Calculated properties

[r2SCAN+rVV10] La4AsO2 (space group R-3m): net moment = 0.00 μB per formula unit
[PBEsol+SOC] AgSmTe2 (space group R-3m) (remark: another spin order may be lower): net moment = 5.17 μB per formula unit